Crystal; Space group; Functional; Result
HgCaCs₂F₆; Fm3̄m, #225; WC; unit cell volume (Z = 4) 747.4 Å³
Sc₂Ba₂O₅; C2/m, #12; DFT (PBEsol); unit cell volume (Z = 2) 291.2 Å³